Calculated properties

1. intermetallic NiRhIr [C2/m, no. 12]: DFT (r2SCAN) energy above hull 49 meV/atom, cohesive energy 5.71 eV/atom, states at Fermi level 1.30 per eV per atom, unenhanced Sommerfeld coefficient 9.21 mJ/(mol K²), density 15.11 g/cm³, formation energy with spin-orbit coupling 0.017 eV/atom
2. intermetallic NbW [Cmmm, no. 65]: DFT (r2SCAN) energy above hull 18 meV/atom, cohesive energy 7.24 eV/atom, states at Fermi level 0.60 per eV per atom, unenhanced Sommerfeld coefficient 2.84 mJ/(mol K²), density 13.72 g/cm³, formation energy with spin-orbit coupling -0.033 eV/atom
3. yttrium platinum silicide (Y2Pt2Si) [C2/c, no. 15]: DFT (r2SCAN) energy above hull 102 meV/atom, cohesive energy 6.07 eV/atom, states at Fermi level 0.53 per eV per atom, unenhanced Sommerfeld coefficient 6.30 mJ/(mol K²), density 9.91 g/cm³, formation energy with spin-orbit coupling -1.201 eV/atom
4. Cu3Ag [R-3m]: DFT (r2SCAN) energy above hull 114 meV/atom, cohesive energy 3.52 eV/atom, states at Fermi level 0.28 per eV per atom, unenhanced Sommerfeld coefficient 2.60 mJ/(mol K²), density 9.47 g/cm³
5. europium lutetium selenide (EuLuSe2) [R-3m, no. 166]: DFT (r2SCAN) energy above hull 0.0 meV/atom, cohesive energy 4.97 eV/atom, states at Fermi level 0.37 per eV per atom, unenhanced Sommerfeld coefficient 3.52 mJ/(mol K²), density 8.11 g/cm³
6. intermetallic CoRu4Al5 [P4/mmm, no. 123]: DFT (r2SCAN) energy above hull 14 meV/atom, cohesive energy 5.46 eV/atom, states at Fermi level 0.69 per eV per atom, unenhanced Sommerfeld coefficient 16.3 mJ/(mol K²), density 7.68 g/cm³
7. calcium magnesium palladium arsenide (CaMg2Pd2As2) [R-3m, no. 166]: DFT (r2SCAN) energy above hull 115 meV/atom, cohesive energy 3.59 eV/atom, states at Fermi level 0.21 per eV per atom, unenhanced Sommerfeld coefficient 3.43 mJ/(mol K²), density 5.71 g/cm³
8. manganese ruthenium silicide (MnRuSi2) [P4/mmm, no. 123]: DFT (r2SCAN) energy above hull 129 meV/atom, cohesive energy 5.12 eV/atom, states at Fermi level 0.42 per eV per atom, unenhanced Sommerfeld coefficient 3.96 mJ/(mol K²), density 7.67 g/cm³